orthorhombic Cu₂SiTe₃ (Imm2, No. 44); DFT-HSE06; net moment: 0.00 μB/formula unit
monoclinic lithium nickelate (C2/m, No. 12); r2SCAN+U; net moment per formula unit: 0.00 μB
hexagonal SrCo₅Ga₆ (P6/mmm, No. 191); DFT-r2SCAN; total spin moment: 0.00 μB/formula unit
orthorhombic CaAlO(BO₃) (Pnma, No. 62); DFT-r2SCAN; magnetic moment: 0.00 μB per formula unit
CoIr2Pt2Al4 (I4/mmm); DFT-r2SCAN (remark: the magnetic order is undecided); total magnetic moment per formula unit: 0.59 μB
cubic TiV₄W (F4̄3m, No. 216); DFT-r2SCAN; magnetic moment: 0.00 μB per formula unit
monoclinic BaSr₇Si₄Se₆ (P2₁/m, No. 11); DFT-r2SCAN; magnetic moment per formula unit: 0.00 μB
FeNiSi (P63/mmc); r2SCAN+rVV10; magnetic moment: 0.00 μB/formula unit
WO2 (Pnma); DFT-r2SCAN; total spin moment: 0.00 μB/formula unit
Ti4Co3Rh (R-3m); DFT-r2SCAN; magnetic moment per formula unit: 3.5 μB
FeN (Pm-3m); DFT-r2SCAN; magnetic moment per formula unit: 2.1 μB
A15 Ta₃Au; r2SCAN+rVV10 (remark: the magnetic order is undecided); total spin moment per formula unit: 0.45 μB
monoclinic Tl₂Np₂PuS₆ (C2/m, No. 12); r2SCAN+rVV10; magnetic moment per formula unit: 0.00 μB
monoclinic KMnS₂ (C2/c, No. 15); DFT-PBE (remark: other calculations of this phase find no net moment); net moment per formula unit: 2.0 μB
monoclinic Lu₂ZnHfO₆ (P2₁/c, No. 14); r2SCANh; total magnetic moment: 0.00 μB/formula unit
orthorhombic ZnFeSnO₄ (Imma, No. 74); DFT-r2SCAN; net moment: 0.00 μB/formula unit
rhombohedral Li₂Ta₄O₁₁ (R3̄c, No. 167); r2SCANh; magnetic moment: 0.00 μB per formula unit
cubic Cr₃Co (Pm3̄n, No. 223); DFT-r2SCAN; total magnetic moment: 2.75 μB per formula unit
orthorhombic GdCoGa (Pnma, No. 62); DFT-r2SCAN; net moment per formula unit: 6.40 μB
olivine lithium nickel phosphate; BLYP (remark: in its own antiferromagnetic order); magnetic moment: 0.00 μB/formula unit
orthorhombic Co₂InAlO₆ (P2₁2₁2₁, No. 19); r2SCAN+U; total magnetic moment per formula unit: 0.00 μB
tetragonal BaLuSb (I4/mmm, No. 139); r2SCAN+rVV10; M_tot per f.u.: 0.9 μ_B
orthorhombic CeMoSi (Pmmn, No. 59); DFT-r2SCAN; net magnetic moment: 1.4 μB per formula unit
YNiBC (P4/nmm); DFT-r2SCAN; net magnetic moment: 0.00 μB/formula unit